Within r²SCAN, Li2EuNbO2N2 (Fmm2) is found to have a calculated density of 5.51 g/cm^3 and a cohesive energy E$_c$ of 5.24 eV atom⁻¹. Within r2SCAN+U, BaMnF$_6$ (R$\bar{3}$m) is found to have a calculated density of 4.61 g/cm^3 and a signed distance to the hull of all other phases (positive above) of -209 meV atom⁻¹. As measured, it has a density of 4.58 g/cm³ (BaGeF6 type, X-ray density). Within r2SCAN+rVV10, K$_2$PdBr$_3$Cl (Amm2) is found to have a calculated density of 3.49 g/cm^3, a signed distance to the hull of all other phases (positive above) of 0 meV atom⁻¹ and a cohesive energy E$_c$ of 3.13 eV atom⁻¹. Within r²SCAN, NiSiP$_2$ (I$\bar{4}$2d) is found to have a calculated density of 3.67 g/cm^3, a signed distance to the hull of all other phases (positive above) of 92 meV atom⁻¹, a cohesive energy E$_c$ of 4.30 eV atom⁻¹ and a Fermi-level density of states of 0.41 per eV per atom. Within r²SCAN, Sc$_2$TcCu (Fm$\bar{3}$m) is found to have a calculated density of 6.24 g/cm^3, a signed distance to the hull of all other phases (positive above) of 26 meV atom⁻¹, a cohesive energy E$_c$ of 4.79 eV atom⁻¹ and a Fermi-level density of states of 0.48 per eV per atom. Ti2Pt2BeSi (P21/m) was studied in r2SCAN+rVV10, where its calculated density equals 10.37 g/cm^3, its signed distance to the hull of all other phases (positive above) equals 10 meV atom⁻¹, its cohesive energy E$_c$ equals 6.06 eV atom⁻¹ and its Fermi-level density of states equals 0.54 per eV per atom. Ti$_2$O$_3$ (titanium(III) oxide) (Cmcm) was studied in r2SCAN+rVV10, where its calculated density equals 5.06 g/cm^3, its signed distance to the hull of all other phases (positive above) equals 94 meV atom⁻¹, its cohesive energy E$_c$ equals 6.82 eV atom⁻¹ and its Fermi-level density of states equals 0.14 per eV per atom. In experiments on Ti2O3 (R-3c), the cohesive energy is 6.666 eV per atom. In experiments on Ti2O3 (corundum, R-3c), the density is 4486 kg/m³ (calculated density). BaRu$_2$O$_5$F$_2$ (C2) was studied in r2SCAN+rVV10, where its calculated density equals 4.78 g/cm^3, its signed distance to the hull of all other phases (positive above) equals 460 meV atom⁻¹ and its cohesive energy E$_c$ equals 4.72 eV atom⁻¹. CaIrGeH (P4/nmm) was studied in r²SCAN, where its calculated density equals 7.88 g/cm^3, its signed distance to the hull of all other phases (positive above) equals 40 meV atom⁻¹, its cohesive energy E$_c$ equals 4.55 eV atom⁻¹ and its Fermi-level density of states equals 0.18 per eV per atom. BaRhH$_2$ (P4/mmm) was studied in r²SCAN, where its calculated density equals 6.88 g/cm^3, its signed distance to the hull of all other phases (positive above) equals 49 meV atom⁻¹, its cohesive energy E$_c$ equals 3.54 eV atom⁻¹ and its Fermi-level density of states equals 0.22 per eV per atom. Sr$_2$PtN$_2$ (I4/mmm) was studied in r²SCAN, where its calculated density equals 6.94 g/cm^3, its signed distance to the hull of all other phases (positive above) equals 5 meV atom⁻¹ and its cohesive energy E$_c$ equals 4.53 eV atom⁻¹. LuPt$_2$ (Fd$\bar{3}$m) was studied in PBE, where its calculated density equals 16.89 g/cm^3, its signed distance to the hull of all other phases (positive above) equals 53 meV atom⁻¹, its cohesive energy E$_c$ equals 6.14 eV atom⁻¹ and its Fermi-level density of states equals 0.70 per eV per atom. Within r²SCAN, Na$_2$Ba$_2$ZrO$_5$ (P4/mmm) is found to have a calculated density of 5.01 g/cm^3, a signed distance to the hull of all other phases (positive above) of 113 meV atom⁻¹ and a cohesive energy E$_c$ of 5.29 eV atom⁻¹. Within r2SCAN+U, Li$_2$CoTcO$_4$ (P$\bar{1}$) is found to have a calculated density of 5.26 g/cm^3 and a signed distance to the hull of all other phases (positive above) of 20 meV atom⁻¹. Within r²SCAN, BaSr3 (Fm-3m) is found to have a calculated density of 2.87 g/cm^3, a signed distance to the hull of all other phases (positive above) of 16 meV atom⁻¹ and a Fermi-level density of states of 1.24 per eV per atom. Within r²SCAN, LiMn$_2$TeO$_6$ (Pnn2) is found to have a calculated density of 5.13 g/cm^3, a signed distance to the hull of all other phases (positive above) of 85 meV atom⁻¹ and a cohesive energy E$_c$ of 4.48 eV atom⁻¹.